DFT results

TiV6W5 (Immm, #71), compare: elements by LDA -> volume in the local-density approximation 13.86 Å^3/atom, E_f (LDA) -0.066 eV/atom, highest LDA on-site magnetic moment 0.00 Bohr magnetons
Gd2CuPtAl8Ge4 (C2/m, #12) by HSEsol -> density of states within about 0.4 eV of the Fermi energy 0.160 states/eV per atom, degree of spin polarisation around EF 10.56 %, maximum spin magnetic moment on a single atom 7.113 Bohr magnetons
C14 YRu2, neutral missing yttrium atom, Y-rich by r2SCAN -> unrelaxed formation energy E_f 4.19 eV
PdZn15 (P-6m2, #187) by r2SCAN -> unscreened Drude plasma energy 6.91 eV, lowest principal unscreened plasma frequency 6.86 eV, lowest plasmon energy 13.33 eV, −ε′/ε″ (633 nm) 0.28, percentage of solar radiation absorbed by an opaque slab 26 %, visible transmittance T_vis at a film thickness of 10 nm 8 %
Mg2SnSiAs4 (I-4, #82), missing tin atom by r²SCAN+rVV10 with HSE06 band edges (remark: further charges may be stable) -> number of singly occupied orbitals in the +2 charge state 0.00, number of singly occupied orbitals in the +1 charge state 1, number of singly occupied orbitals in the 0 charge state 0.00, number of singly occupied orbitals in the -3 charge state 1
KHg2MnCl8 (P-1) by r²SCAN+U+rVV10 -> valence-band separation Ev1 − Ev2 within the VBM spin channel 0.03 eV
BaAg3Sn2 (C2/m, #12) by r2SCAN -> heat of formation -0.30 eV/atom
HI3O8 (P21/c, #14) by r²SCAN with spin–orbit coupling -> hole-band spin splitting 0.00 meV, valence-band linear Rashba/Dresselhaus spin-splitting coefficient 0.00 eV Å, spin-orbit-induced spin splitting in the conduction band 0.00 meV, spin-splitting strength α in the conduction band 0.00 eV Å
La2Pd4Al3 (Cmce, #64) by r2SCAN -> main component Vzz of the EFG tensor at La 5.48 ×10²¹ V/m², La quadrupolar asymmetry parameter ηQ 0.41, magnitude of the La quadrupole coupling constant 27.3 MHz, highest-frequency La NQR line 5.74 MHz
La4GaTe3 (P2/c, #13) by r²SCAN+rVV10 -> stiffness matrix element C11 94.0 GPa, stiffness matrix element C12 29.1 GPa, stiffness matrix element C13 44.3 GPa, stiffness matrix element C22 92.6 GPa, stiffness matrix element C23 43.0 GPa, stiffness matrix element C33 77.7 GPa
CuMg5O6 (C2/m, #12) by r2SCAN -> minimum Mg–O interatomic distance 2.04 angstrom, minimum Cu–O interatomic distance 2.05 angstrom
(0 1 0) Ni(BF4)F surface (C2/c, #15), outermost layer 2 F, subsurface B, from the bulk band edges by HSE06 -> surface ionization energy 9.75 eV
sanbornite (BaSi2O5), missing oxygen atom, site 8d at 0.09 0.04 0.76 by HSE06 (remark: further charges may be stable) -> transition level ε(0/+2) measured from the VBM 3.46 eV, transition level ε(0/+2) measured down from the CBM 3.15 eV
PtS2 on ZrS2 by r²SCAN+rVV10 with HSE06 band edges -> band offset CBM(PtS2) − CBM(ZrS2) 0.711 eV
Rh2Te (P-62m, #189) by r2SCAN -> heat of formation -0.18 eV/atom
Ca2Bi2Se5 (P-3m1, #164), interstitial selenium by r²SCAN+rVV10 with HSE06 band edges -> ZPL of the conduction-band-to-defect transition (initial charge state +2) 0.83 eV, Franck-Condon shift dFC for capture of an electron by a center of charge +2 0.76 eV
Y5Ni2Al3 (Cmcm, #63) by r2SCAN -> mean Bader effective charge QB of Y 1.30 e, mean Bader effective charge QB of Ni -2.31 e, mean Bader effective charge QB of Al -0.62 e
β-Ga2O3 (C2/m, #12), nitrogen incorporated on the oxygen sublattice adjacent to a missing gallium atom by PBE0 (remark: N_O–v_Ga can rearrange into a lower defect) -> transition level ε(+3/+4) measured from the VBM 2.11 eV
C12H15N3S2 (Cc, #9) by r²SCAN+rVV10 -> E above hull 192 meV/atom, cohesive energy (E_coh) 4.66 eV/atom, mass per unit volume 1.44 g cm⁻³
ordered Sc1.5Al0.5N (P63/mmc, #194) by r2SCAN -> rms vibrational amplitude of scandium in the c direction at 298 K 0.062 angstrom, √⟨u_⊥c²⟩ of Sc at 298 K 0.059 angstrom, rms vibrational amplitude of aluminum in the c direction at 298 K 0.069 angstrom, √⟨u_⊥c²⟩ of Al at 298 K 0.132 angstrom, rms vibrational amplitude of nitrogen in the c direction at 298 K 0.068 angstrom, √⟨u_⊥c²⟩ of N at 298 K 0.063 angstrom
(1 1 0) Zr2Pt2GaBi surface (I-42d, #122), 11.2 Å film by HSEsol+SOC (remark: doubtful: the gap is so narrow that the bands may be crossed or inverted) -> computed smallest direct gap 0.163 eV
Y3CuZn (Cmcm, #63) by r2SCAN -> ħω_p 2.36 eV, root-mean-square Fermi velocity 2.74 ×10⁵ m/s, ρ0 × λ 26.5 ×10⁻¹⁶ Ω m², lowest plasma frequency ωp 1.46 eV, ωp,max 2.83 eV, resistivity scaling figure of merit ρλ for the best axis 18.5 ×10⁻¹⁶ Ω m²
La2PtGe3 (Fmmm) by r2SCAN -> interband contribution to ε2 at 0.5 eV 23, interband contribution to ε2 at 0.75 eV 25, interband contribution to ε2 at 1 eV 19, interband contribution to ε2 at 1.25 eV 23, interband contribution to ε2 at 1.5 eV 24, interband contribution to ε2 at 2 eV 16
Bi6HfO8(PO4)2 (C2), Nb on Hf's site by DD-RSH-CAM (remark: further charges may be stable) -> transition level ε(0/+1) measured from the VBM 3.63 eV, transition level ε(0/+1) measured down from the CBM 1.34 eV, transition level ε(-3/0) measured from the VBM 4.62 eV, transition level ε(-3/0) measured down from the CBM 0.36 eV
Nb3Si2(110) contact to CaSb2O6(10-11) by r²SCAN+rVV10 with HSE06 band edges (remark: this method failed a lab check: a barrier's change between two metals on one substrate) -> Schottky barrier Φn 0.578 eV, Schottky barrier Φp 4.23 eV
beta1-Cu3Al (Fm-3m), Fe substituting for Al, 1 in 8 by PBEsol -> density of states within about 0.4 eV of the Fermi energy 0.351 states/eV per atom, degree of spin polarisation around EF -22.99 %, cell spin magnetic moment 2.553 Bohr magnetons, maximum spin magnetic moment on a single atom 2.646 Bohr magnetons
Li2CdPb (Fm-3m, #225) by r2SCAN -> bulk elastic modulus 36 GPa
CdZn3Se4 (P-43m), Li on Cd's site by r²SCAN with HSE06 band edges (remark: further charges may be stable) -> number of singly occupied orbitals in the 0 charge state 1, number of singly occupied orbitals in the -1 charge state 0.00
Ba2Sr2Bi2Se (I4/mmm, #139) by r²SCAN+rVV10 -> main component Vzz of the EFG tensor at Se 7.29 ×10²¹ V/m², Se quadrupolar asymmetry parameter ηQ 0.00
(1 0 0) Sr2OTe surface (Cmcm, #63), 10.6 Å film by HSE06 -> computed electronic band gap 1.95 eV
SrPd4B (P6/mmm, #191) by r2SCAN -> shear modulus G 48.6 GPa, modulus of elasticity 129 GPa, Poisson's ratio 0.33, mass per unit volume 8.71 g cm⁻³, B 124 GPa, universal anisotropy index A^U 0.28
layered double perovskite Cs4Bi2MnCl12 by r²SCAN+U+rVV10 -> Cs 5p PDOS per atom integrated over occupied states 6.0, centroid of the occupied Cs 5p PDOS (E_VBM = 0) -6.95 eV, Bi 6s PDOS per atom integrated over occupied states 1.9, centroid of the occupied Bi 6s PDOS (E_VBM = 0) -9.31 eV, Bi 6p PDOS per atom integrated over occupied states 1.9, Mn 3d PDOS per atom integrated over occupied states 5.2